Computed values

Formula, Space group, Functional, Volume of the unit cell [Å³], Number of atoms in the cell
CrFe3Si4, Im-3m, r2SCAN, 167.7, 16